Calculated properties

Calculations on triclinic Ni3Fe4(PO4)6 (P-1) with r2SCAN+U yield a nearest neighbours (P–O) of 1.49 Å, a nearest neighbours (Fe–O) of 1.87 Å and a nearest neighbours (Ni–O) of 1.99 Å. With r²SCAN, we obtain for Mg2MoO4(SeO3) (P21) a nearest neighbours (Se–O) of 1.71 Å, a nearest neighbours (Mo–O) of 1.75 Å and a nearest neighbours (Mg–O) of 1.99 Å.